Simulation summary

Compound; Space group; Method; Result
tetragonal Mo2Ta; I4/mmm; GGA-PBEsol; cell volume V (6 atoms) 96.17 Å³
KSc2F7; Cmmm; r²SCAN; "cell volume (20 atoms) 279.4 Å³; volume per atom 13.97 Å³"
sphalerite zinc telluride; -; PBE+D3; "unit-cell volume 230.9 Å³; number of atoms in the cell 8; volume per atom 28.87 Å³"
tetragonal CCa2LaP; P4mm; r²SCAN; "conventional cell volume 128.1 Å³; number of atoms in the cell 5"
orthorhombic CoFe4NiSn6; Immm; PET-OMat-S (machine-learned potential); conventional cell volume (24 atoms) 425.4 Å³
tetragonal S4Yb2Zr; I4/mmm; r²SCAN; "volume of the unit cell (Z = 2) 314.4 Å³; volume per atom 22.46 Å³"
hexagonal AlCa2Mg3; P6_3/mmc; r2SCAN+rVV10; volume of the unit cell (Z = 2) 310.3 Å³
tetragonal FeSiTb; P4/nmm; GGA-PBEsol; cell volume (Z = 2) 103.1 Å³
orthorhombic AgNi2Sr6; Immm; r²SCAN; "cell volume V 1262 Å³; number of atoms in the cell 36"
orthorhombic Mg2PtSnSr; Fmm2; GGA-PBEsol; unit cell volume (Z = 4) 484.2 Å³
monoclinic Al4B4CrMn3; Cm; PET-OMat-S (machine-learned potential); "volume of the conventional unit cell 268.8 Å³; number of atoms in the cell 24"
alpha-yttrium trialuminide; -; PET-OMATPES (a learned potential that was trained on r2SCAN), at its own relaxed structure and not DFT's; cell volume V (Z = 2) 156.6 Å³
rhombohedral B2N2Ti3; R-3m; r²SCAN; unit cell volume (hexagonal axes, Z = 3) 190.5 Å³
tetragonal Ag4HfSc5; P4/mmm; r²SCAN; "volume of the unit cell 205.7 Å³; number of formula units Z 1"
Ti3ZrO8; Pm; GGA-PBEsol; "volume of the unit cell 210.2 Å³; number of atoms in the cell 12"
triclinic manganese fluorotitanate (MnTiF6); P-1; PET-OMat-S (machine-learned potential); "volume of the conventional unit cell 125.7 Å³; number of formula units Z 1"
hexagonal La3Li3PbSn2; P-62m; r²SCAN; conventional cell volume (Z = 1) 250.2 Å³
Hf2Ge3SiN8; R-3m; SevenNet-l3i5 (machine-learned potential); "conventional cell volume (hexagonal axes) 468.7 Å³; number of atoms in the cell 42"
hexagonal Al3Pd2Y; P6/mmm; PET-OMat-S (machine-learned potential); "volume of the unit cell 106.4 Å³; number of atoms in the cell 6"
BaRhAl2; Cmcm; r²SCAN; "volume of the unit cell (Z = 4) 382.6 Å³; volume per atom 23.91 Å³"
Sr2YCoO5; P-1; r2SCAN+U; "cell volume V (Z = 6) 710.1 Å³; volume per atom 13.15 Å³"
orthorhombic ordered NbSe0.5S0.5; Fmm2; GGA-PBEsol; "unit cell volume (64 atoms) 1040 Å³; volume per atom 16.24 Å³"
SrZn2As2; P-3m1; GGA-PBE; cell volume V (5 atoms) 114.7 Å³
hexagonal CaCdHN; P6_3mc; PBEsol+D3(BJ)-ATM; unit cell volume (8 atoms) 112.3 Å³